At the r²SCAN level, Ca2Zn3Ga5 in P-4m2 shows a shear modulus of 30.1 GPa, a Young's modulus of 78.2 GPa, a Poisson ratio of 0.30, a density of 5.46 g/cm³, a hydrostatic bulk modulus of 63.6 GPa and a universal anisotropy index of 0.07.

At the r²SCAN level, VMn2Al5 in I4/mmm shows a shear modulus of 95.4 GPa, a Young's modulus of 221 GPa, a Poisson ratio of 0.16, a density of 4.37 g/cm³, a hydrostatic bulk modulus of 109 GPa and a universal anisotropy index of 0.33.

According to GGA-PBEsol, TiTaRe2 in Fm-3m has a shear modulus of 127 GPa and a Young's modulus of 330 GPa.

According to r²SCAN, ordered Hf0.5Zr0.5O2 in P21/c has a shear modulus of 97 GPa and a Young's modulus of 251 GPa.

According to r²SCAN, BaAg2F4 in I41/a has a shear modulus of 9 GPa and a Young's modulus of 26 GPa.

At the r2SCAN+rVV10 level, La3AlC3 in Pmma shows a shear modulus of 33.6 GPa, a Young's modulus of 86.2 GPa, a Poisson ratio of 0.28, a density of 5.24 g/cm³, a hydrostatic bulk modulus of 65.2 GPa and a universal anisotropy index of 0.23.

At the r²SCAN level, Sr2PtSbO6 in C2/m shows a shear modulus of 47.9 GPa, a Young's modulus of 127 GPa, a Poisson ratio of 0.33, a density of 6.93 g/cm³, a hydrostatic bulk modulus of 114 GPa and a universal anisotropy index of 2.2.

According to r²SCAN, AlHfF7 in P21/c has a shear modulus of 75 GPa and a Young's modulus of 183 GPa.

At the r²SCAN level, Mn3Co5 in Cmmm shows a shear modulus of 115 GPa, a Young's modulus of 288 GPa, a Poisson ratio of 0.25, a density of 8.22 g/cm³, a hydrostatic bulk modulus of 193 GPa and a universal anisotropy index of 0.33.

According to r²SCAN, Rh4PtGa5 in P4/mmm has a shear modulus of 45.5 GPa, a Young's modulus of 127 GPa, a Poisson ratio of 0.40, a density of 11.5 g/cm³, a hydrostatic bulk modulus of 204 GPa and a universal anisotropy index of 2.0.

At the r²SCAN level, Y4Mn3Ga4Al in R3m shows a shear modulus of 52 GPa and a Young's modulus of 127 GPa.

According to r²SCAN, K2AsS3 in C2/m has a shear modulus of 8 GPa and a Young's modulus of 21 GPa.

According to r2SCAN+rVV10, SrPd2Bi in Pmmn has a shear modulus of 17.3 GPa, a Young's modulus of 46.5 GPa, a Poisson ratio of 0.34, a density of 8.83 g/cm³, a hydrostatic bulk modulus of 48.1 GPa and a universal anisotropy index of 1.3.

At the r²SCAN level, ZnIn2TiO6 in R3 shows a shear modulus of 56.6 GPa, a Young's modulus of 148 GPa, a Poisson ratio of 0.31, a density of 6.30 g/cm³, a hydrostatic bulk modulus of 122 GPa and a universal anisotropy index of 1.3.

According to r²SCAN, SiTe2 in I-43m has a shear modulus of 7 GPa and a Young's modulus of 18 GPa.

At the r2SCAN+rVV10 level, MgIn2SnAs4 in I-42m shows a shear modulus of 26 GPa and a Young's modulus of 69 GPa.

According to r²SCAN, MgNi9Sb2 in P4/mmm has a shear modulus of 85.2 GPa, a Young's modulus of 220 GPa, a Poisson ratio of 0.29, a density of 8.97 g/cm³, a hydrostatic bulk modulus of 173 GPa and a universal anisotropy index of 0.32.

According to r²SCAN, SrAg2GeSe2S2 in C2 has a shear modulus of 15.5 GPa, a Young's modulus of 41.4 GPa, a Poisson ratio of 0.34, a density of 5.13 g/cm³, a hydrostatic bulk modulus of 38.7 GPa and a universal anisotropy index of 0.83.

According to r²SCAN, YNiGa in P63/mmc has a shear modulus of 31.0 GPa, a Young's modulus of 83.9 GPa, a Poisson ratio of 0.35, a density of 6.51 g/cm³, a hydrostatic bulk modulus of 86.9 GPa and a universal anisotropy index of 0.91.

According to r2SCAN+rVV10, C13H9CdN5S5 in P-1 has a shear modulus of 4.0 GPa, a Young's modulus of 10.7 GPa, a Poisson ratio of 0.34, a density of 1.88 g/cm³, a hydrostatic bulk modulus of 9.7 GPa and a universal anisotropy index of 3.7.

According to r²SCAN, RaSnO3 in Pm-3m has a shear modulus of 100 GPa and a Young's modulus of 245 GPa.

At the r²SCAN level, Cu2Cr3TiSe8 in R-3m shows a shear modulus of 30.1 GPa, a Young's modulus of 80.2 GPa, a Poisson ratio of 0.33, a density of 5.64 g/cm³, a hydrostatic bulk modulus of 79.9 GPa and a universal anisotropy index of 0.03.

According to r²SCAN, YPt2Cu3 in Imm2 has a shear modulus of 54.1 GPa, a Young's modulus of 144 GPa, a Poisson ratio of 0.33, a density of 11.7 g/cm³, a hydrostatic bulk modulus of 141 GPa and a universal anisotropy index of 0.66.

According to r²SCAN, SrAu3Ga4 in P4/mmm has a shear modulus of 22 GPa and a Young's modulus of 60 GPa.

According to r²SCAN, AgInGe2O6 in C2/c has a shear modulus of 36.3 GPa, a Young's modulus of 97.0 GPa, a Poisson ratio of 0.34, a density of 5.91 g/cm³, a hydrostatic bulk modulus of 89.8 GPa and a universal anisotropy index of 0.59.

At the r2SCAN+rVV10 level, BiAsTeSe2 in R3m shows a shear modulus of 22 GPa and a Young's modulus of 55 GPa.

According to r²SCAN, CaCo4Sn6 in I-42m has a shear modulus of 61.0 GPa, a Young's modulus of 154 GPa, a Poisson ratio of 0.26, a density of 7.92 g/cm³, a hydrostatic bulk modulus of 107 GPa and a universal anisotropy index of 0.48.

According to r2SCAN+rVV10, Ba2MgAg3Sb4 in P-4m2 has a shear modulus of 25.9 GPa, a Young's modulus of 67.2 GPa, a Poisson ratio of 0.30, a density of 6.73 g/cm³, a hydrostatic bulk modulus of 55.5 GPa and a universal anisotropy index of 0.15.

At the r²SCAN level, BaPt2S3 in P41212 shows a shear modulus of 19.8 GPa, a Young's modulus of 54.4 GPa, a Poisson ratio of 0.37, a density of 7.60 g/cm³, a hydrostatic bulk modulus of 71.7 GPa and a universal anisotropy index of 2.4.

According to r²SCAN, Ir2AuZn3 in Cmmm has a shear modulus of 77.2 GPa, a Young's modulus of 205 GPa, a Poisson ratio of 0.33, a density of 15.3 g/cm³, a hydrostatic bulk modulus of 198 GPa and a universal anisotropy index of 0.71.

Experiment gives SrP2O6 (amorphous) a density of 3.2 g/cm³ (metaphosphate glass). According to r²SCAN, SrP2O6 in P21/c has a shear modulus of 30.9 GPa, a Young's modulus of 76.7 GPa, a Poisson ratio of 0.24, a density of 3.26 g/cm³, a hydrostatic bulk modulus of 49.0 GPa and a universal anisotropy index of 0.10.

At the r²SCAN level, Zr3ZnGa3 in C2/m shows a shear modulus of 78 GPa and a Young's modulus of 193 GPa.